Simulation summary

At the r2SCAN meta-GGA level, ScTaB4 [P6/mmm] shows a mean Bader basin volume V_Bader of Sc of 9.3 Å3, a mean Bader basin volume V_Bader of Ta of 11.5 Å3 and a mean Bader basin volume V_Bader of B of 9.0 Å3.